Calculated properties

crystal & space group & system & theory & remark & result \\
\hline
Co₂MnFe₃(PO₄)₆ & R3, rhombohedral & - & r2SCAN+U shifted to the HSE06 gap & - & calculated absorption onset relative to the band gap 0.06 eV; direct absorption onset at α = 10 μm⁻¹ 1.86 eV; direct optical absorption coefficient α at λ = 589 nm 9.2 per μm; ideal solar cell efficiency η (thickness L = 0.5 μm, direct absorption) 28.0 % \\
AgScSe₂ & P4̄2₁m, tetragonal & - & r2SCAN & - & electron density-of-states effective mass 2.5 mₑ; effective DOS N_c (T = 300 K) 9.7e+19 per cm³; energy distance from the lowest conduction band to the next 0.00 eV; hole effective mass 0.51 mₑ; m_h* (DOS) 0.50 mₑ; valence-band effective DOS at room temperature 8.9e+18 per cm³ \\
Mg₁₄ZrCu & Amm2, orthorhombic & - & r2SCAN & - & average Mg Bader charge 0.59 e; average Zr Bader charge -3.72 e; average Cu Bader charge -3.61 e \\
alpha-zinc phosphate & C2/c, monoclinic & at T = 300 K & r2SCAN & - & lattice thermal conductivity κ_L in the a direction 2.6 W m-1 K-1; lattice thermal conductivity along the b axis 2.6 W m-1 K-1; lattice part of the thermal conductivity along c 1.8 W m-1 K-1 \\
orthorhombic TiB(101) on top of orthorhombic DyCl₃(001) & - & - & r2SCAN+rVV10 & - & smallest cross-interface atomic separation 2.36 Å; interface dipole barrier -0.168 eV \\
Zr₃Fe₇ZnAl & R3m, rhombohedral & - & r2SCAN & - & magnitude of e²qQ/h at the Al site 0.157 MHz; highest pure quadrupole resonance frequency of aluminum 0.047 MHz \\
cubic LaH₂(110) on top of tetragonal Bi₂OS₂(001) & - & - & r2SCAN+rVV10 & this method failed a lab check: work of separation & interface separation energy 1.85 J/m² \\
La₂PdSi₃ & Imm2, orthorhombic & - & r2SCAN & - & bare conduction-electron plasma energy E_p 3.06 eV; lowest principal unscreened plasma frequency 2.84 eV; first (lowest) plasmon energy 13.48 eV; solar-weighted absorptance of an optically thick sample 49 %; luminous transmittance T_lum for a 10 nm thin film 26 %; width of the energy range where the principal components of Re ε differ in sign 0.00 eV \\
Ag in Ir at 850 K & - & - & r2SCAN & - & Gibbs energy of GB segregation -0.625 eV; GB segregation energy at the energetically preferred site -1.073 eV; volume change per solute atom 2.342 Å3 \\
Mg₂Al₂S₃Te₂ & P3̄m1, trigonal & (0001) biaxial strain, ε_∥ = -2.4%, ε_⊥ = 0 & HSE06+D3 & - & calculated energy gap 2.74 eV \\
NASICON-type calcium zirconium phosphate & - & - & r2SCAN & - & ω_LO,max 1252 1/cm \\
RhZn7 & Fm-3m & - & r2SCAN+SOC & - & average DOS within approximately ±0.4 eV of the Fermi level 0.325 states/eV per atom \\
CeZnF₆ & R3̄, rhombohedral & - & r2SCAN & - & energy above hull (E_hull) 37 meV/atom; cohesive energy E_c 4.76 eV per atom; calculated density 4.26 g/cm³ \\
Y3TiGa12 & P4/mmm & - & r2SCAN & - & bulk modulus 78 GPa \\
ZrNb₃CN₃ (112̄0) & P3m1, trigonal & 6.1-Å-thick slab & r2SCAN & - & surface energy γ 2.74 J/m² \\
Sr₂CdO₂Br₂ & C2/m, monoclinic & - & HSE06 & - & calculated E_g (direct) 4.69 eV; calculated SOC-corrected band gap 4.45 eV \\
Sc₃Ge₂ & P4/mbm, tetragonal & - & r2SCAN & - & temperature coefficient of resistance (TCR) at room temperature 0.37 % per K; volume resistivity at 77 K 8.7 micro-ohm cm; resistivity of a 8 nm nanowire along the most favorable of the three axes at room temperature 65 micro-ohm cm; current-weighted carrier mean free path ℓ (300 K) 2.9 nm; transport relaxation time τ_tr (Drude model, 300 K) 8.0 fs; electronic heat conductivity λ_e at room temperature by the Wiedemann–Franz–Lorenz law 11 W m-1 K-1 \\
Cu2ZnSnS4 & I-42m & electrons & r2SCAN with spin–orbit coupling & The undoped crystal's own electrons and holes change the coefficient by 10 μV/K or more up to 10¹⁸ per cm³ at 600 K and up to 10¹⁹ at 900 K, and the second set's often at heavier doping and lower temperature too. Those values hang on the gap, and on giving electrons and holes the same relaxation time. r2SCAN usually makes a gap too narrow. HSE06 gives these bands a gap of 1.16 eV & Seebeck coefficient at 900 K and a carrier concentration of 1e+18 cm⁻³ -127 μV/K; Seebeck coefficient at 900 K and a carrier concentration of 1e+19 cm⁻³ -179 μV/K; Seebeck coefficient at 900 K and a carrier concentration of 1e+20 cm⁻³ -139 μV/K \\
I-42d MgGeAs2(001) on Pnma MoO3(100) & - & - & r2SCAN+rVV10 & - & interface separation energy 1.18 J/m²; smallest cross-interface atomic separation 1.98 Å; interface dipole barrier -1.72 eV \\
Y₆C₂S & C2/m, monoclinic & - & r2SCAN & - & carbon electric field gradient (V_zz) 0.46 ×10²¹ V/m²; (V_xx − V_yy)/V_zz at the C site 0.54; sulfur electric field gradient (V_zz) 1.43 ×10²¹ V/m²; (V_xx − V_yy)/V_zz at the S site 0.23; magnitude of e²qQ/h at the S site 2.40 MHz; highest pure quadrupole resonance frequency of sulfur 1.21 MHz \\
TiFeGa & P6̄2m, hexagonal & - & r2SCAN with spin–orbit coupling & - & orbital magnetic moment of titanium with spins along the b axis -0.008 μ_B \\
amorphous Fe₆₂B₂₈Si₁₀ & - & - & r2SCAN & a learned potential made the glass & mass density (ρ) 6.75 g/cm³ \\
β-silicon nitride & - & B incorporated on the N sublattice (B_N), 2c site (1/3, 2/3, 0.25), most favorable growth conditions for the defect & r2SCAN with HSE06 band edges & - & energy of formation for net charge +2 with the electron chemical potential at the VBM 1.60 eV; energy of formation for net charge +1 with the electron chemical potential at the VBM 1.98 eV; energy of formation for net charge 0 with the electron chemical potential at the VBM 2.97 eV; energy of formation for net charge -1 with the electron chemical potential at the VBM 6.54 eV; energy of formation for net charge -2 with the electron chemical potential at the VBM 11.47 eV \\
Cs2Ce2SnS6 & C2/m & - & r2SCAN+rVV10 & - & calculated min. direct gap (incl. SOC) 0.41 eV \\
TaGeW2Si2 & Amm2 & at 5 GPa & r2SCAN & - & atomic volume 14.7 Å³/atom \\
Mo₃Ni & Pm3̄n, cubic & neutral vacancy on the Ni sublattice (V_Ni), supercell size: 32 atoms & LDA & - & average DOS within approximately ±0.4 eV of the Fermi level 1.085 states/eV per atom \\
Sr₃Mg₂Zn₄ & C2/m, monoclinic & - & r2SCAN & - & ΔH_f -0.16 eV per atom \\
SrCoO3 & C2/c & - & r2SCAN+U & elastically unstable & elastic tensor component C11 158 GPa; elastic tensor component C12 64.5 GPa; elastic tensor component C13 51.4 GPa; elastic tensor component C22 174 GPa; elastic tensor component C23 40.6 GPa; elastic tensor component C33 307 GPa \\
alpha-lithium boron nitride & - & - & r2SCAN & - & number of electrons in occupied 2p states per B atom 1.5; DOS-weighted average of E − E_VBM over occupied B 2p states -3.26 eV; number of electrons in occupied 2p states per N atom 4.5; DOS-weighted average of E − E_VBM over occupied N 2p states -2.31 eV \\
Ti₆C₅Se & C2/m, monoclinic & - & SevenNet-0 (machine-learned potential) & without LO-TO splitting & highest optical phonon frequency at Γ 636 1/cm \\
HfPd₂Pt₅ & Fmmm, orthorhombic & - & r2SCAN & - & ΔH_f -0.57 eV per atom \\
wurtzite zinc oxide & P6₃mc, hexagonal & Sn incorporated on the Zn sublattice adjacent to Sn incorporated on the Zn sublattice (Sn_Zn–Sn_Zn) & HSE06 & Sn_Zn–Sn_Zn(+4) may not be converged & total spin moment for q = +4 0 μ_B \\